Calculated properties

According to r²SCAN+rVV10, Mo_Bi (site 2 of 2) in rhombohedral barium bismuthate (1 of 6 replaced) (remark: doubtful: it includes the strain energy of another functional's geometry) has an energy of substitution of -4.40 eV.
According to r²SCAN, intermetallic HfPd3 (space group R-3m, no. 166) has a plasma energy ħω_p of 3.14 eV, an RMS Fermi velocity of 4.58 ×10⁵ m/s, a product of electrical resistivity ρ and carrier mean free path λ of 28.2 ×10⁻¹⁶ Ω m², a smallest intraband plasma frequency of 2.97 eV, a largest principal value of ωp of 3.45 eV and a resistivity × MFP along the best axis of 20.4 ×10⁻¹⁶ Ω m².
At the HSE06+BSE level, antiperovskite Li3SeH shows a binding energy Eb of the lowest-energy direct exciton of 0.379 eV, an energy of the first bright exciton of 4.680 eV and an index of refraction n at a wavelength of 589 nm accounting for electron-hole attraction of 2.611.
According to r²SCAN+rVV10, amorphous As42Te39Se19 (remark: a learned potential made the glass; this method failed its lab check; its conductivities tend to be low) has a thermal conductivity at 600 K from Allen-Feldman theory of 0.135 W m-1 K-1.